When Sc11Pt4Al9 in Cmmm is calculated with r2SCAN meta-GGA, the CIELAB lightness L* is 79, the CIELAB a* (+ red, − green) is 0.00, the CIELAB b* is 1 and the C* (CIELAB color) is 1.
When BiSe2 in Ibam is calculated with DFT-LDA, the lowest ω_opt(Γ) (< 0 if imaginary) is -26.45 cm-1.
When Al5Sb3Po3 in Pmm2 is calculated with r2SCAN+rVV10 shifted to the HSE06 gap, the refractive index n (λ → ∞) is 3.14, the ε_∞ is 9.83, the 589 nm refractive index is 3.65, the optical birefringence (λ → ∞) is 0.015, the refractive-index anisotropy at 589 nm is 0.300 and the direct absorption onset at α = 1 μm⁻¹ is 1.30 eV.
We ran r2SCAN+rVV10 on the (100) surface plane of B1 LaSb and found that its work function Φ is 3.92 eV.